{"formula": "Co3Ni2Zr", "sg": "P6/mmm, No. 191", "xc": "GGA-PBE", "total magnetic moment [μB per formula unit]": 4.30}
{"formula": "Fe2O5P", "sg": "C2/c, No. 15", "xc": "r2SCAN+U", "net moment [μB/formula unit]": 0.00}
{"formula": "LiN2Nb3O2", "sg": "P6_3/mmc, No. 194", "xc": "r²SCAN", "net magnetic moment [μB per formula unit]": 0.00}
{"formula": "AlLi5Se2Si", "sg": "P-3m1, No. 164", "xc": "r²SCAN", "magnetic moment per formula unit [μB]": 0.00}
{"formula": "Ce8S17Ta", "sg": "C2/m, No. 12", "xc": "r²SCAN", "net magnetic moment [μB per formula unit]": 3.00}
{"formula": "potassium hexafluoroprotactinate(V) (KPaF6)", "sg": "P-31c, No. 163", "xc": "r2SCAN+rVV10", "total spin moment [μB per formula unit]": 0.00}
{"formula": "HfOSc2V", "sg": "P4/mmm, No. 123", "xc": "HSE", "remark": "not the ground state", "magnetic moment per formula unit [μB]": 2.33}
{"formula": "scheelite lithium gadolinium fluoride", "xc": "r2SCANh", "remark": "in its own antiferromagnetic order", "magnetic moment [μB per formula unit]": 0.00}
{"formula": "Al6Ba3F2In8O35Si6", "sg": "C2, No. 5", "xc": "r²SCAN", "magnetic moment per formula unit [μB]": 0.00}
{"formula": "thorium oxytelluride (ThOTe)", "sg": "P4/nmm, No. 129", "xc": "r2SCAN+rVV10", "net magnetic moment [μB/formula unit]": 0.00}
{"formula": "Be4NiO5", "sg": "Pmn21", "xc": "r2SCAN+U", "magnetic moment [μB/formula unit]": 0.00}
{"formula": "BaGe3Pd5", "sg": "Cmcm, No. 63", "xc": "r²SCAN", "net moment [μB/formula unit]": 0.00}
{"formula": "B4HfPbTa3", "sg": "Cmcm, No. 63", "xc": "r²SCAN", "magnetic moment [μB per formula unit]": 0.00}
{"formula": "BC7Na", "sg": "Pmm2, No. 25", "xc": "r²SCAN", "total spin moment per formula unit [μB]": 0.00}
{"formula": "CCr2LaSi2", "sg": "P4/mmm, No. 123", "xc": "HSE", "remark": "other calculations of this phase find no net moment", "net moment [μB/formula unit]": 3.49}
{"formula": "rhombohedral molybdenum diboride", "xc": "r²SCAN", "net magnetic moment [μB/formula unit]": 0.00}